Simulation summary

Within DFT-PBEsol, BiSn6As [R3m] is found to have a unit cell volume (hexagonal axes) of 656.2 Å³, a number of formula units Z of 3 and a volume per atom of 27.34 Å³.

Within DFT-r2SCAN, Hf2TiMoN2 [Amm2] is found to have a unit cell volume (12 atoms) of 164.6 Å³.

Within EAM (force field), Al2Ti [P63/mmc] is found to have a unit cell volume of 193.9 Å³ and a number of atoms in the cell of 12.

Within DFT-PBE, Ta2W2GeSi7 [Pm] is found to have a unit cell volume of 172.5 Å³ and a number of formula units Z of 1.

CuZrSc4 [P4/mmm] was studied in r²SCAN+SOC, where its unit cell volume (6 atoms) equals 132.8 Å³ and its volume per atom equals 22.13 Å³.

Within DFT-PBEsol, PrRuSi [P4/nmm] (remark: doubtful: a missing or small moment may come from starting with too little spin, or none) is found to have a unit cell volume (6 atoms) of 112.4 Å³ and a volume per atom of 18.73 Å³.

methane (CH4) [I-43m] was studied in r²SCAN+D3(BJ) (remark: doubtful: two programs disagree under rev-vdW-DF2), where its unit cell volume equals 87.43 Å³ and its number of formula units Z equals 2.

L21 AlCu2Sc was studied in DFT-r2SCAN, where its unit cell volume (Z = 4) equals 233.6 Å³.